[r2SCAN] β-ditantalum nitride, (11-21) surface plane: surface energy γ = 2.44 J/m2
[r2SCAN] CaMgZr3C2O3 in #160: formation energy from the elements = -2.19 eV/atom
[PBEsol] Ta2Co in #140: density of states N(E) averaged over approximately EF ± 0.4 eV = 0.910 states/eV per atom
[r2SCAN+rVV10] Rb2PaI5Cl in #107: main component Vzz of the EFG tensor at Rb = 0.60 ×10²¹ V/m², EFG asymmetry (Rb) = 0.20, unsigned quadrupole coupling constant (QCC) of Rb = 1.92 MHz, highest NQR transition frequency for Rb = 0.968 MHz, main component Vzz of the EFG tensor at Cl = 0.69 ×10²¹ V/m², EFG asymmetry (Cl) = 0.00
[r2SCAN] Fe3Co2Pt3 in #71: elastic constant C11 = 271 GPa, elastic constant C12 = 195 GPa, elastic constant C13 = 189 GPa, elastic constant C22 = 241 GPa, elastic constant C23 = 178 GPa, elastic constant C33 = 270 GPa
[r2SCAN+rVV10] SrTe2 in I4/mcm: main component Vzz of the EFG tensor at Sr = 0.21 ×10²¹ V/m², EFG asymmetry (Sr) = 0.00, unsigned quadrupole coupling constant (QCC) of Sr = 1.57 MHz, highest NQR transition frequency for Sr = 0.261 MHz, main component Vzz of the EFG tensor at Te = 75.8 ×10²¹ V/m², EFG asymmetry (Te) = 0.10
[r2SCAN+U+rVV10] Cs3NaMn2I9 in P-3m1: Mn spin moment magnitude (with SOC) = 4.48 μB, total spin mag. moment incl. SO coupling = 9.28 μB per formula unit
[r2SCAN] MgIn6Sn2 in P-3m1: 5s orbital population per In atom (occupied states) = 1.4, occupied In 5s band centre relative to EF = -4.53 eV, 5p orbital population per In atom (occupied states) = 1.8, occupied In 5p band centre relative to EF = -3.58 eV, 5s orbital population per Sn atom (occupied states) = 1.5, occupied Sn 5s band centre relative to EF = -6.88 eV
[r2SCAN with spin–orbit coupling] Zr2CrNiIr2Al2 in P-4m2: Ni orbital moment for magnetization along the a axis = 0.029 μB
[r2SCAN] Mg2ZnAl9 in P4/mmm: interband part of Im ε(ω) at a photon energy of 3 eV = 7.1, interband part of Im ε(ω) at a photon energy of 5 eV = 1.3
[Boltzmann equation in r2SCAN] Y4C7 in #14: wave-like tunneling fraction of the lattice thermal conductivity at 300 K calculated with r2SCAN = 6.48 %, average frequency-normalised phonon broadening at 300 K at the r2SCAN level = 1.5 %
[r2SCAN with HSE06 band edges] low-pressure magnesium boron nitride, Mg interstitial, in the growth that favours it most (remark: further charges may be stable): formation energy at the VBM for charge state +2 = -1.61 eV
[r2SCAN] ScSbO3 in R3m: static relative permittivity = 11.6
[WC] TaNb2Mn in #71: density of states N(E) averaged over approximately EF ± 0.2 eV = 0.627 states/eV per atom, mean Fermi speed = 5.025 10⁵ m/s
[r2SCAN+D3(BJ)] 21H-SiC in P3m1, +1% biaxial strain in the (0001) plane: strain energy Es = 3.958 meV atom⁻¹, mean in-plane normal stress in the tension-positive convention = 6.078 GPa
[r2SCAN] SrPd2Al5 in #71: calculated E_gap = 0.00 eV
[r2SCAN] CoPdSn6 in #148: formation energy from the elements = 0.06 eV/atom
[r2SCAN+U shifted to the HSE06 gap] MnFeO(BO3) in #62: calculated optical absorption onset relative to Eg = 0.32 eV, direct absorption onset at α = 10 μm⁻¹ = 2.27 eV, direct absorption coefficient at 589 nm = 4.2 per μm, η_max of an ideal 0.5 μm thick solar cell (direct transitions only) = 21.4 %
[HSE06] Sr6Mg7H26 in #12: calculated direct gap Eg^dir = 4.32 eV, calculated band gap with SOC = 3.94 eV
[r2SCAN with HSE06 band edges] Ti3SiC2/In2AsP (001) metal-semiconductor junction (remark: this method failed a lab check: a barrier's change between two contacts on one III–V crystal; this method failed a lab check: a barrier's change between two nitrides or other such compounds on Si or Ge): barrier height ΦBn = -0.197 eV, barrier height ΦBp = 0.948 eV
[r2SCAN] Ti4W2C3As3 in #15: calculated E_gap = 0.00 eV
[r2SCAN+rVV10] amorphous silicon lanthanum aluminum oxynitride (Si0.69La0.21Al0.1O0.738N0.738) (remark: a learned potential made the glass): density d = 3.83 g/cc
[r2SCAN+rVV10] LaH2 (110) on MgAl2O4 (110): shortest interatomic distance across the interface = 1.74 Å, interface dipole Δ = -0.973 eV
[r2SCAN] Ta14WRu in #65: interband part of Im ε(ω) at a photon energy of 0.5 eV = 101, interband part of Im ε(ω) at a photon energy of 0.75 eV = 55, interband part of Im ε(ω) at a photon energy of 1 eV = 26, interband part of Im ε(ω) at a photon energy of 1.25 eV = 18, interband part of Im ε(ω) at a photon energy of 1.5 eV = 18, interband part of Im ε(ω) at a photon energy of 2 eV = 17